Computed values

ScZn₃ (No. 62) by r²SCAN => mean Bader basin volume V_Bader of Sc 12.0 Å³, mean Bader basin volume V_Bader of Zn 17.6 Å³